Computed values

According to PBEsol, Au2CdGeS3Te in Cm has a cell volume V of 377.5 Å³ and a number of formula units Z of 2.